## IrTaO4 (I41md, No. 109), electrons in the conduction band
r2SCAN with spin–orbit coupling results
remark: The undoped crystal's own electrons and holes change the coefficient by 10 μV/K or more up to 10¹⁸ per cm³ at 900 K, and the second set's often at heavier doping and lower temperature too. Those values hang on the gap, and on giving electrons and holes the same relaxation time. r2SCAN usually makes a gap too narrow. HSE06 gives these bands a gap of 2.34 eV
peak thermoelectric power factor per relaxation time at 300 K: 12 ×10¹⁰ W/(m K² s)
peak thermoelectric power factor per relaxation time at 600 K: 31 ×10¹⁰ W/(m K² s)
peak thermoelectric power factor per relaxation time at 900 K: 42 ×10¹⁰ W/(m K² s)

## C7H7LaN2O8 (P-1, No. 2), electrons in the conduction band
HSE06 with spin–orbit coupling results
remark: The electrons are so heavy that they may hop rather than move in bands, which the calculation assumes
peak thermoelectric power factor per relaxation time at 300 K: 5.0 ×10¹⁰ W/(m K² s)
peak thermoelectric power factor per relaxation time at 600 K: 4.6 ×10¹⁰ W/(m K² s)
peak thermoelectric power factor per relaxation time at 900 K: 3.8 ×10¹⁰ W/(m K² s)

## PbFCl-type calcium hydride chloride (P4/nmm, No. 129), electrons in the conduction band
r2SCAN with spin–orbit coupling results
peak thermoelectric power factor per relaxation time at 300 K: 3.6 ×10¹⁰ W/(m K² s)
peak thermoelectric power factor per relaxation time at 600 K: 10 ×10¹⁰ W/(m K² s)
peak thermoelectric power factor per relaxation time at 900 K: 18 ×10¹⁰ W/(m K² s)

## Cu2CdSiS4 (I-42m, No. 121), electrons in the conduction band
r2SCAN with spin–orbit coupling results
peak thermoelectric power factor per relaxation time at 300 K: 1.9 ×10¹⁰ W/(m K² s)
peak thermoelectric power factor per relaxation time at 600 K: 5.1 ×10¹⁰ W/(m K² s)
peak thermoelectric power factor per relaxation time at 900 K: 15 ×10¹⁰ W/(m K² s)

## tetragonal LiErO2, electrons in the conduction band
DFT-HSE06 results
peak thermoelectric power factor per relaxation time at 300 K: 2.9 ×10¹⁰ W/(m K² s)
peak thermoelectric power factor per relaxation time at 600 K: 8.0 ×10¹⁰ W/(m K² s)
peak thermoelectric power factor per relaxation time at 900 K: 15 ×10¹⁰ W/(m K² s)

## Sr2Cu2ZnO2S2 (I4/mmm), electrons
HSE06 with spin–orbit coupling results
peak thermoelectric power factor per relaxation time at 300 K: 2.0 ×10¹⁰ W/(m K² s)
peak thermoelectric power factor per relaxation time at 600 K: 5.5 ×10¹⁰ W/(m K² s)
peak thermoelectric power factor per relaxation time at 900 K: 9.7 ×10¹⁰ W/(m K² s)

## Cu2InGaTe2Se2 (C2), holes
HSE06 with spin–orbit coupling results
maximum S²σ/τ at 300 K for abs(S) ≥ 100 μV/K: 4.6 ×10¹⁰ W/(m K² s)
maximum S²σ/τ at 600 K for abs(S) ≥ 100 μV/K: 21 ×10¹⁰ W/(m K² s)

## Na3BiO(OH)4·2H2O (P-1, No. 2), electrons in the conduction band
HSE06 with spin–orbit coupling results
peak thermoelectric power factor per relaxation time at 300 K: 6.1 ×10¹⁰ W/(m K² s)
peak thermoelectric power factor per relaxation time at 600 K: 7.6 ×10¹⁰ W/(m K² s)
peak thermoelectric power factor per relaxation time at 900 K: 7.1 ×10¹⁰ W/(m K² s)